Simulation summary

- Hf₃Ni₂AuZn₃ [P6̄2m]: r²SCAN Ni–Zn nearest-neighbor distance 2.54 Å, Au–Zn nearest-neighbor distance 2.59 Å, Hf–Ni nearest-neighbor distance 2.71 Å
- MgZrIrIn [F-43m]: CAM-B3LYP calculated smallest valence-to-conduction band gap at the same k-point 4.244 eV
- In2AlN3 [P-3m1], (11-20) surface, 9.4 Å film: r²SCAN surface energy 1.8 J/m^2
- SrGa₄O₇ [C2/c], (311̄) surface plane, top layer O, then GaO, from the bulk band edges: r²SCAN surface ionization energy 7.1 eV
- zinc-blende InP, vacancy–N defect pair (V(In)–N(P)): r²SCAN (remark: N_P–v_In(0) can rearrange into a lower defect; the host may rearrange around N_P–v_In(0); N_P–v_In can rearrange into a lower defect) metastable (0/1-) CTL above the VBM 0.26 eV
- Ta₂C(0001) on a MnPt(110) substrate: r2SCAN+rVV10 work of separation 5.16 J/m^2, shortest interatomic distance across the interface 2.66 Å, junction contact potential 0.465 eV
- Ni3Sn-type La3Al [P63/mmc]: r²SCAN critical strain at the ideal tensile strength 32 %, ideal tensile strength in the [001] direction 7.07 GPa
- Sr₂Rh [Fm3̄m]: r²SCAN ε″ (interband, 0.5 eV) 0.00, ε″ (interband, 0.75 eV) 0.10, ε″ (interband, 1 eV) 1.8, ε″ (interband, 1.25 eV) 17, ε″ (interband, 1.5 eV) 31, ε″ (interband, 2 eV) 14
- TaMoCN [Pmm2]: r²SCAN enthalpy of formation -0.7 eV atom⁻¹
- Mo₂O₂ICl₇ [P1]: HSE calculated electronic band gap 1.3 eV
- Ba₂PdAs₂ [C2/m], (201̄) surface plane, top layer As, then Ba: r2SCAN+rVV10 average surface stress (fxx + fyy)/2 (positive in tension) 0.5 N/m
- AgCd₂AlS₄ [I4̄2m]: r2SCAN with HSE06 band edges Fermi-level limit for hole doping measured upward from the top of the valence band 0.72 eV, n-type doping limit (E_CBM − EF) 0.43 eV
- ScIn₃S₆ [R3]: AMSET (on r2SCAN's bands) electron drift mobility in the PV cell 55.4 cm2/V·s, hole mobility in the cell 13.3 cm2/V·s
- VPt₈Ga₂ [C2/m]: r²SCAN magnetization M 0.0 μB/atom
- Cd₃O₂S [Cc], O self-interstitial (Oᵢ), defect formation energy minimized over growth conditions: r2SCAN with HSE06 band edges E_f(q = +2, EF = E_VBM) 1.22 eV, E_f(q = +1, EF = E_VBM) 1.38 eV, E_f(q = 0, EF = E_VBM) 2.05 eV
- K₂ThO₃ [C2/m]: r²SCAN calculated minimum vertical band gap in the presence of SOC 4.18 eV
- Mn5GeSi2 [Amm2]: r²SCAN 11 component of the elastic stiffness tensor in Voigt notation 313 GPa, 12 component of the elastic stiffness tensor in Voigt notation 39.6 GPa, 13 component of the elastic stiffness tensor in Voigt notation 40.6 GPa, 22 component of the elastic stiffness tensor in Voigt notation 270 GPa, 23 component of the elastic stiffness tensor in Voigt notation 128 GPa, 33 component of the elastic stiffness tensor in Voigt notation 272 GPa
- La2PN [P2/c]: r2SCAN with spin–orbit coupling r2SCAN band gap with spin-orbit coupling 0.63 eV
- GaAl₃N₄ [P4̄3m]: r²SCAN bulk/shear modulus ratio 1.64, compressional wave velocity 9.66 km/s, transverse wave speed cT 5.60 km/s, average speed of sound 6.22 km/s, Debye temperature θD 841 K, minimum lattice contribution to the thermal conductivity 2.4 W/m-K
- SrPd₆As₂ [P4/mmm]: r²SCAN modulus of rigidity 23.2 GPa, modulus of elasticity 63.5 GPa, Poisson's ratio σ 0.37, D_calc 9.05 g/cm3, bulk modulus B 79.1 GPa, universal anisotropy 9.1
- C₁₀H₁₄N₄O₂ [Cc]: r2SCAN+rVV10 calculated minimum direct energy gap 3.75 eV
- Lu₂HfO₅ [Cmcm]: PET-MAD-S 1.6 (machine-learned potential) G_VRH 58.16 GPa, VRH Young's modulus 154.4 GPa, ν_VRH 0.327, speed of sound (longitudinal, polycrystalline) 5.149 km/s, transverse elastic wave velocity in the polycrystal 2.608 km/s, ΘD (elastic) 354.8 K
- TlBe₂MoF₈ [R3̄]: r2SCAN+U electron effective mass 0.81 m₀
- chalcopyrite MgGeP₂, Mg on the Ge site (Mg(Ge)), defect formation energy minimized over growth conditions: r2SCAN with HSE06 band edges (remark: further charges may be stable) E_f(q = -1, EF = E_VBM) 3.12 eV, E_f(q = -2, EF = E_VBM) 3.86 eV